First-principles data

crystal, space group, system, functional, result
L12 Ni₃Ge, Pm3̄m, under an applied pressure of 8 GPa, SevenNet-0 (machine-learned potential), lowest zone-center optical phonon frequency (negative if imaginary) 148.6 1/cm
GdTiN2, R-3m, -, DFT-PBE, atomic volume 12 Å³/atom
PdTa₂Se₆, C2/m, -, r2SCAN+rVV10, exfoliation energy (E_exf) 22.0 meV Å⁻²; depth of the highest occupied state below the vacuum level in an isolated layer 5.23 eV; areal magnetization of an isolated monolayer 0 μB per nm²; computed bandgap difference ΔEg (isolated layer minus bulk crystal) 0.00 eV; work function difference ΔΦ between the two faces of a free-standing layer 0.00 eV
barium silicofluoride (BaSiF₆), R3̄m, -, DFT (r2SCAN), polycrystalline shear modulus in the Voigt-Reuss-Hill approximation 29.67 GPa; modulus of elasticity (Hill average) 77.18 GPa; C11 115.4 GPa; C12 44.30 GPa; C13 30.60 GPa
TaAs, P-62m, -, DFT (LDA), computed band gap 0.0 eV
LiCo₂O₄, Imma, -, r2SCAN+U, atomic volume 9 Å³/atom
LiFeTeBr, P4/nmm, -, DFT (r2SCAN), atomic volume 27 Å³/atom
BeSiCTe, R3m, "2D slab, 2 ML", PBE+D3(BJ), cleavage energy Ecl 0.6 J m-2